Simulation summary

HfB₄H₁₆ [P4̄3m, #215] by r2SCAN+rVV10 => E_f -0.20 eV/atom
AuSiF₆ [P1̄, #2] by r2SCAN+rVV10 => E_f -2.47 eV/atom
InMg₃N [Pm3̄m, #221] by HSE06 => E_f -0.33 eV/atom
ZrMo2O8 [P-3m1] by r²SCAN => E_f -2.53 eV/atom
NbTiGe [Pmmn, #59] by GGA-PBEsol => E_f -0.56 eV/atom
FeBrF₃ [P2₁, #4] by r2SCAN+U+rVV10 => E_f -1.93 eV/atom
CdCe₂Cs₂S₆ [C2/m, #12] by r2SCAN+rVV10 => E_f -1.67 eV/atom
α-iron tetraphosphide [P2₁/c, #14] by OFR2 => E_f -0.41 eV/atom
Ga₆Zn₂Ba [P4/mmm, #123] by r²SCAN => E_f -0.19 eV/atom
Pd₃Ni [P6₃/mmc, #194] by r²SCAN => E_f 0.04 eV/atom
Ge₃SeS₂ [P2₁/m, #11] by r2SCAN+rVV10 => E_f -0.22 eV/atom
In3Al2P3Sb2 [R3m] by GGA-PBEsol => E_f -0.16 eV/atom
Sn₆Cu₅Au [C2/m, #12] by optB88-vdW (remark: doubtful: it includes the strain energy of another functional's geometry) => E_f 0.08 eV/atom
BiTi₃ [Pm3̄n, #223] by GGA-PBEsol => E_f -0.18 eV/atom
Ni₄CaGe₆ [I4̄2m, #121] by r²SCAN => E_f -0.26 eV/atom
BiNbLi₂O₆ [R3̄, #148] by GGA-PBEsol => E_f -1.92 eV/atom
C15 Rh₂Lu [Fd3̄m, #227] by OFR2 => E_f -0.74 eV/atom
SnInNi [I4/mmm, #139] by r²SCAN => E_f -0.11 eV/atom
NaCsGe₂F₆ [Pm, #6] by r2SCAN+D3(BJ)-ATM+SOC => E_f -2.57 eV/atom
GaZr₄N₃ [Pm3̄m, #221] by HSE06 => E_f -1.05 eV/atom
Al₃Cu₂ [P3̄m1, #164] by MACE-MPA-0 (machine-learned potential) => E_f -0.17 eV/atom
Ru₃MnCu₃CaO₁₂ [R3̄, #148] by r²SCAN => E_f -1.41 eV/atom
strontium-intercalated graphite (SrC₆) by r²SCAN => E_f -0.08 eV/atom
Pt₇Si [Fm3̄m, #225] by r²SCAN => E_f -0.16 eV/atom
Tl3Bi3PaS8 [R-3m] by r2SCAN+rVV10 => E_f -0.77 eV/atom
SnAl₉Ni₆Tb₂ [P6/mmm, #191] by r²SCAN => E_f -0.63 eV/atom
SrRb₂B₃CN₂ [C2, #5] by GGA-PBEsol => E_f -0.62 eV/atom
Pd₂Mo [I4/mmm, #139] by HSE06 (remark: doubtful: it includes the strain energy of another functional's geometry) => E_f 0.06 eV/atom
YTa2N4 [Pnma] by r²SCAN => E_f -1.49 eV/atom
AlVNb₆ [Pm3̄, #200] by r²SCAN => E_f -0.12 eV/atom
PbMg₄SiO₈ [P3m1, #156] by LDA => E_f -2.69 eV/atom
SrSc2(SeO3)4 [P-1] by r2SCANh => E_f -1.98 eV/atom